Simulation summary

Compound, Symmetry, System, Theory, Remark, Result
La2Mg4CoPt, Amm2, -, r²SCAN, -, average volume of lanthanum atoms by Bader partitioning 26.9 Å3; average volume of magnesium atoms by Bader partitioning 12.6 Å3; average volume of cobalt atoms by Bader partitioning 39.8 Å3; average volume of platinum atoms by Bader partitioning 43.1 Å3
hexagonal ErH3, -, -, r²SCAN, "has imaginary modes; may be too low, without LO-TO splitting", highest lattice vibrational frequency 1463 cm^-1
In3SbS6, P21/m, -, r2SCAN+rVV10, -, calculated hydrostatic deformation potential of the lowest direct gap (dE/d ln V) 0.03 eV; bulk modulus −V(∂P/∂V) 31.0 GPa
MnCoGe, P-62m, -, r²SCAN, -, interband contribution to ε2 at 3 eV 14; interband contribution to ε2 at 5 eV 9.3
Au2InSn, Pmmn, 119Sn Mössbauer spectrum, r²SCAN, -, isomeric shift of Sn referred to CaSnO3 or SnO2 2.27 mm/s; Sn quadrupole splitting -0.13 mm/s; electric field gradient Vzz at Sn 1.43 ×10²¹ V/m²; (Vxx − Vyy)/Vzz at the Sn site 0.93
CsBe11Hf12VTe12, Cm, -, r2SCAN+rVV10, -, shear modulus G 21 GPa; E 50 GPa
Rb2AgFeCl6, Fm-3m, -, r2SCAN+U+rVV10, -, mean net atomic charge of Rb from Bader analysis 0.89 e; mean net atomic charge of Ag from Bader analysis 0.69 e; mean net atomic charge of Fe from Bader analysis 1.65 e; mean net atomic charge of Cl from Bader analysis -0.68 e
Ti5TaRu4, P4/mmm, -, r²SCAN, -, formation energy from the elements -0.67 eV atom⁻¹
CuPd(110)/TaN-terminated TaN(11−21) (ε-TaN structure) interface, -, -, r2SCAN+rVV10, -, work of separation W_sep 3.08 J/m^2; work of adhesion (capped at twice the metal surface energy) 3.08 J/m^2; Young's contact angle 55 degrees; equilibrium interface separation deq 2.03 angstrom
"amorphous SiO2–B2O3–SrO (70.2 mol% SiO2, 17 mol% B2O3, 12.9 mol% SrO)", -, -, r²SCAN, a learned potential made the glass, low-frequency dielectric constant 4.871
NiPd3Se8, C2/m, -, r2SCAN+rVV10, -, DOS at the Fermi level 0.40 per eV per atom
V5B2As, I4/mcm, -, r²SCAN, -, shear modulus G 181.5 GPa; E 434 GPa